Simulation summary

Compound  Symmetry  Functional  Remark  ΔE_f [eV per atom]
KLiNp2Cl8  P-1  r2SCAN+rVV10  -  -2.3
Sr3Sm2UN6  C2/m  r2SCAN  -  -1.5
Ni3Ga2Sb  P6/mmm  LDA  -  -0.3
Pt3Ni2  C2/m  PET-OMat-S (machine-learned potential)  -  -0.1
MgZr2  I4/mmm  r2SCAN  -  0.0
Sr2Ti2As2OF2  I4/mmm  r2SCAN  -  -2.6
KNaBi2Ti4O12  Amm2  LAK  doubtful: it includes the strain energy of another functional's geometry  -2.7
BaHg2(BO3)2  P-1  r2SCAN  -  -1.9
LaPdSi  P213  PBEsol  -  -0.9
Ba4Pd2Pt  I-42d  r2SCAN  -  -0.6
CdIn2HfO6  P-6m2  SevenNet-0 (machine-learned potential)  -  -1.9
Sr4Ca2SnGeS8  C2/m  PET-OMat-S (machine-learned potential)  -  -1.7